PbTiTeO$_6$ [P312, No. 149] / r2SCAN meta-GGA / volume of the conventional unit cell (Z = 1) 126.6 Å³
AgCuSn [I4mm] / DFT (PBEsol) / cell volume 103.1 Å³ / number of atoms in the cell 6 / volume per atom 17.18 Å³
Al$_2$BP$_3$ [P3m1, No. 156] / DFT-LDA / cell volume (Z = 1) 102.7 Å³
CaZnNI [Pbca, No. 61] / r2SCAN+rVV10 / conventional cell volume (Z = 16) 1562 Å³